First-principles data

Task: estimate the PET-OMat-S (machine-learned potential) result for a neutral vacant indium site (Va(In)) (site 5 of 7) in monoclinic GaIn7P7Sb in Cm (32-atom cell, from the pure elements).
Answer: formation enthalpy 3.50 eV

Q: What does r²SCAN give for a neutral vacant strontium site (Va(Sr)) in tetragonal BiAlSr2O6 in I4/m (30-atom cell, from the pure elements)?
A: The formation enthalpy is 9.93 eV.

Q: What does HSE give for a neutral vacant oxygen site (Va(O)) (site 3 of 4) in monoclinic SnGe3O8 in P2/m (48-atom cell, from the pure elements) (remark: doubtful: it includes the strain energy of another functional's geometry)?
A: The formation enthalpy is 5.08 eV.

Q: What does r²SCAN give for a neutral vacant nitrogen site (Va(N)) (site 5 of 8) in trigonal Al2GaInN4 in P3m1 (48-atom cell, from the pure elements)?
A: The formation enthalpy is 5.63 eV.

Q: What does r2SCAN+rVV10 give for a neutral vacant phosphorus site (Va(P)) in monoclinic Pt3SrP in Pm (30-atom cell, from the pure elements)?
A: The formation enthalpy is 2.49 eV.

Task: estimate the r²SCAN result for a neutral vacant nitrogen site (Va(N)) in monoclinic La2N2Te in C2/c (N-rich).
Answer: formation enthalpy 1.54 eV

Task: estimate the DFT-LDA result for a neutral vacant antimony site (Va(Sb)) (next to 1 Al and 3 In) in monoclinic AlIn3Sb4 in C2 (48-atom cell, from the pure elements) (remark: doubtful: it includes the strain energy of another functional's geometry).
Answer: formation enthalpy 2.73 eV

Q: What does r²SCAN give for a neutral Ag vacancy (site 1 of 10) in Ag10In3SnSb2 in Pm (32-atom cell, from the pure elements)?
A: The formation enthalpy is 0.47 eV.

Task: estimate the GGA-PBEsol result for a neutral silicon antisite on the gallium site (Si(Ga)) in tetragonal GaIr2Ca2Si in P4mm (24-atom cell, from the pure elements).
Answer: formation enthalpy -0.67 eV

Q: What does r²SCAN give for a neutral Fe vacancy in MnFe8 in I4/mmm (site 8h at 0.33 0.33 0, Fe-rich)?
A: The formation enthalpy is 1.73 eV.

Q: What does r2SCAN+rVV10 give for a neutral Ni vacancy (5-fold site) in Ca2Ni3GaGe4 in P-4m2 (30-atom cell, from the pure elements)?
A: The formation enthalpy is 1.10 eV.

Q: What does r²SCAN give for a neutral Sc-on-Y antisite in YScPd in P31m (27-atom cell, from the pure elements)?
A: The formation enthalpy is 0.16 eV.